DFT results

With r²SCAN+rVV10 shifted to the HSE06 gap, we obtain for MgGdRbSe₃ in #63 a photon energy hν at the 1 per micron onset of direct absorption of 3.49 eV, a calculated offset of the absorption onset above the band gap of 0.21 eV, a photon energy hν at the 10 per micron onset of direct absorption of 3.62 eV, an α_dir(589 nm) of 0.00 per μm and a η_max of an ideal 0.5 μm thick solar cell (direct transitions only) of 1.3 %. With r²SCAN+rVV10 shifted to the HSE06 gap, we obtain for C₈H₁₀Cl₂MnN₄O₂ in #15 a photon energy hν at the 1 per micron onset of direct absorption of 2.85 eV, a calculated offset of the absorption onset above the band gap of 0.01 eV, a photon energy hν at the 10 per micron onset of direct absorption of 4.81 eV, an α_dir(589 nm) of 0.00 per μm and a η_max of an ideal 0.5 μm thick solar cell (direct transitions only) of 5.3 %.